First-principles data

* ordered W<sub>0.5</sub>Mo<sub>0.5</sub>Te<sub>2</sub> (No. 156): rev-vdW-DF2 unit cell volume (24 atoms) 609.7 Å³
* HfOS (hafnium oxysulfide) (No. 198): DFT (PBE) unit cell volume (Z = 4) 186.6 Å³
* Cs2PtI6 (Fm-3m): r2SCAN meta-GGA unit cell volume 1548 Å³, number of atoms in the cell 36, volume per atom 42.99 Å³
* RuNi3Al4 (P4/mmm): MACE-MPA-0 (machine-learned potential) unit cell volume 99.81 Å³, number of atoms in the cell 8